Simulation summary

compound  symmetry  theory  result
As$_{2}$BHf$_{6}$  P-62m  r²SCAN  avg. Bader charge (Hf) 0.95 e; avg. Bader charge (B) -1.93 e; avg. Bader charge (As) -1.87 e
BrCdI$_{2}$K  P2$_{1}$/m  r²SCAN+rVV10  avg. Bader charge (K) 0.84 e; avg. Bader charge (Cd) 0.95 e; avg. Bader charge (I) -0.55 e; avg. Bader charge (Br) -0.70 e
lanthanum copper gallium silicide (LaCu$_{2}$GaSi)  I4mm  r²SCAN  avg. Bader charge (La) 1.52 e; avg. Bader charge (Cu) -0.35 e; avg. Bader charge (Ga) -0.29 e; avg. Bader charge (Si) -0.52 e
C$_{14}$H$_{14}$S$_{2}$  P2$_{1}$/c  r²SCAN+rVV10  avg. Bader charge (C) -0.07 e; avg. Bader charge (H) 0.06 e; avg. Bader charge (S) 0.07 e
intermetallic Ti$_{4}$Ta$_{2}$Nb  P-1  r²SCAN  avg. Bader charge (Ti) 0.56 e; avg. Bader charge (Ta) -0.83 e; avg. Bader charge (Nb) -0.57 e
Ca$_{2}$OSb$_{2}$SrYb  I4mm  r²SCAN+rVV10  avg. Bader charge (Sr) 1.40 e; avg. Bader charge (Ca) 1.39 e; avg. Bader charge (Yb) 1.42 e; avg. Bader charge (Sb) -2.03 e; avg. Bader charge (O) -1.53 e
intermetallic SrCa$_{2}$YPd  P4/mmm  r²SCAN  avg. Bader charge (Sr) 0.81 e; avg. Bader charge (Ca) 1.17 e; avg. Bader charge (Y) 0.13 e; avg. Bader charge (Pd) -3.30 e
C$_{10}$H$_{6}$Br$_{2}$Cl$_{2}$CuF$_{2}$N$_{2}$  P2$_{1}$/c  r²SCAN+rVV10  avg. Bader charge (F) -0.69 e
rubidium calcium arsenide (RbCaAs)  P4/nmm  r²SCAN+rVV10  avg. Bader charge (Rb) 0.72 e; avg. Bader charge (Ca) 1.37 e; avg. Bader charge (As) -2.09 e
intermetallic Ag$_{2}$Zn$_{4}$Al  R-3m  r²SCAN  avg. Bader charge (Ag) -0.15 e; avg. Bader charge (Zn) -0.03 e; avg. Bader charge (Al) 0.43 e
intermetallic Rh$_{4}$Zn$_{3}$Sn  P4/mmm  r²SCAN  avg. Bader charge (Rh) -0.57 e; avg. Bader charge (Zn) 0.48 e; avg. Bader charge (Sn) 0.82 e
Bi3SCl7  P3m1  r²SCAN+rVV10  avg. Bader charge (Bi) 1.65 e; avg. Bader charge (S) -0.81 e; avg. Bader charge (Cl) -0.59 e
gallium aluminum telluride (GaAl$_{2}$Te$_{3}$)  C2/m  r²SCAN+rVV10  avg. Bader charge (Ga) 0.50 e; avg. Bader charge (Te) -1.06 e
CsTlPbBi2  I-4m2  r²SCAN+rVV10  avg. Bader charge (Cs) 0.71 e; avg. Bader charge (Tl) -0.01 e; avg. Bader charge (Pb) 0.15 e; avg. Bader charge (Bi) -0.42 e
tetragonal DyNi9In2  P4/mbm, tetragonal  r²SCAN  avg. Bader charge (Dy) 1.63 e; avg. Bader charge (Ni) -0.27 e; avg. Bader charge (In) 0.40 e
sodium magnesium technetium oxide (Na$_{3}$Mg$_{2}$TcO$_{6}$)  C2/m  r²SCAN  avg. Bader charge (Na) 0.86 e; avg. Bader charge (Mg) 1.75 e; avg. Bader charge (Tc) 2.29 e; avg. Bader charge (O) -1.39 e
hafnium tantalum selenide (HfTa$_{2}$Se$_{6}$)  C2/m  r²SCAN+rVV10  avg. Bader charge (Hf) 2.00 e; avg. Bader charge (Ta) 1.74 e; avg. Bader charge (Se) -0.91 e
MnFe7(PO4)8  Pm  r²SCAN+U  avg. Bader charge (Mn) 1.94 e; avg. Bader charge (Fe) 2.03 e; avg. Bader charge (P) 3.88 e; avg. Bader charge (O) -1.47 e
intermetallic ScAg$_{2}$Zn$_{2}$  Cm  r²SCAN  avg. Bader charge (Sc) 1.53 e; avg. Bader charge (Ag) -0.59 e; avg. Bader charge (Zn) -0.17 e
iron nickel boride (FeNiB$_{2}$)  Amm2  r²SCAN  avg. Bader charge (Fe) 0.56 e; avg. Bader charge (Ni) 0.20 e; avg. Bader charge (B) -0.38 e
intermetallic Fe$_{5}$Pd$_{5}$Pt$_{2}$  C2/m  r²SCAN  avg. Bader charge (Fe) 0.67 e; avg. Bader charge (Pd) -0.35 e; avg. Bader charge (Pt) -0.79 e
cesium silver bismuth bromide (CsAgBiBr$_{5}$)  C2/c  r²SCAN+rVV10  avg. Bader charge (Cs) 0.86 e; avg. Bader charge (Ag) 0.50 e; avg. Bader charge (Bi) 1.53 e; avg. Bader charge (Br) -0.58 e
CsUO3F  P21/m  r²SCAN  avg. Bader charge (Cs) 0.91 e; avg. Bader charge (U) 3.04 e; avg. Bader charge (O) -1.05 e; avg. Bader charge (F) -0.79 e
AgTi4S8  C2/m  r²SCAN  avg. Bader charge (Ag) 0.58 e; avg. Bader charge (Ti) 1.83 e; avg. Bader charge (S) -0.99 e